Simulation summary

According to DD-RSH-CAM, SrCd2Br6 (P-31m) (against: CdTe) has a theoretical fundamental gap at the DD-RSH-CAM level of 5.70 eV. According to DD-RSH-CAM, ScOI (C2/m) has a theoretical fundamental gap at the DD-RSH-CAM level of 3.94 eV.